rutile-type ruthenia, +3% biaxial strain in the (110) plane by LDA => lowest ω$_{opt}$(Γ) (< 0 if imaginary) 181.1 cm^-1